When LaSbTe (Pnma, no. 62) is calculated with r²SCAN+rVV10, the principal EFG component V$_{zz}$ at Sb is -46.41 10²¹ V/m², the EFG asymmetry parameter η at Sb is 0.14 and the position of the highest-frequency Sb-121 NQR line is 182.1 MHz.